LiScC2O6 (space group R-3) by r2SCAN => density 2.91 g/cc, energy above the lowest-energy combination of other phases -64 meV atom⁻¹, cohesive energy (E_coh) 6.04 eV/atom
Sn2Pt3Mg3Y (space group Amm2) by PBE => E_form -0.76 eV/atom
dolomite MgCaC2O6 (space group R-3), under 6 GPa pressure by PBEsol => min. optical phonon freq. at Γ (imag. as negative) 134.9 cm⁻¹, mean κ_lat (T = 300 K) 7.449 W m-1 K-1, phonon thermal conductivity perpendicular to the c-axis at room temperature 7.884 W m-1 K-1, κ_ph ∥ c at room temperature 6.578 W m-1 K-1, average lattice thermal conductivity of the isotopically pure crystal at room temperature 7.488 W m-1 K-1; vs measured: MgCaC2O6 (dolomite, R-3) at ambient pressure: thermal conductivity = 5.51 W/(m K) (293 K), thermal conductivity = 4.7 W/(m K) (single crystal, in the basal plane, 298 K), thermal conductivity = 4.3 W/(m K) (single crystal, along c, 298 K)
rock-salt barium sulfide by HSE06@PBE => theoretical E_g 3.03 eV; vs measured: band gap = 3.78 eV (rock salt, indirect)